At the HSE06 level, gamma-Y2Si2O7 (P21/c) shows a calculated band gap of 6.73 eV.

According to SCAN, Sn5Ge3O8 (P4mm) (ordered, space group P4mm, 33% unlike pairs) has a calculated band gap of 0.31 eV.

According to DD-r2SCANH, AsNO (I212121) has a calculated band gap of 5.24 eV.

According to r2SCAN+rVV10, La2BC (C2/m) has a calculated band gap of 0.00 eV.